Calculated properties

With SCAN, we obtain for a slab model of the (110) surface of SSr (thickness t ≈ 8 Å) an electron affinity of 1.60 eV.

With PBEsol, we obtain for a (112̄0)-oriented surface of ordered Ge₀.₇₅Si₀.₂₅ (R3m) (9.9-Å-thick slab passivated with hydrogen) a surface electron affinity of 3.52 eV.

Calculations on the (010) surface of In2AlP3 (Imm2) (6.1 Å film) with HSE06@PBE yield a surface electron affinity of 4.42 eV.

Calculations on a 2D form of Al₄N₃P with LDA yield an electron affinity of 3.32 eV.

With optB88-vdW, we obtain for a 2D form of SSeZr (P3m1) (layer count 2) (remark: doubtful) a surface electron affinity of 5.31 eV.

With rVV10, we obtain for a 2D form of OPb (P4/nmm) (layer count 2) a surface electron affinity of 2.57 eV.

Calculations on a (112̄0)-oriented surface of AsIn₃Sb₂ (P3m1) (d_slab = 6.8 Å) with LDA yield a surface electron affinity of 4.57 eV.

With HSE06@PBE, we obtain for a (001)-oriented surface of orthorhombic BaI₂ (d_slab = 21.7 Å) a surface electron affinity of 1.99 eV.

With rev-vdW-DF2, we obtain for a sheet of r-BN (R3m) (2 layers) (remark: doubtful) a surface electron affinity of 1.44 eV. As measured, BN (cubic, F-43m) has a surface electron affinity of -0.3 eV.

With PBEsol, we obtain for the (110) surface of cristobalite-like GeSe2 (I-42d) (14.3 Å film) a surface electron affinity of 4.74 eV.

With PBE+D3(BJ), we obtain for the (10-10) surface of wurtzite AlP (P63mc) (6.7 Å film) a surface electron affinity of 3.82 eV.

Calculations on a (0001)-oriented surface of beta-N₄Si₃ (d_slab = 7.3 Å) with RPBE yield a surface electron affinity of 3.74 eV. In the lab, N4Si3 (amorphous) shows a surface electron affinity of 2.1 eV.